Simulation summary

Within r²SCAN+U, Ca3MnAsF5 (space group P63mc) is found to have a magnetic moment of 0.00 μB/formula unit.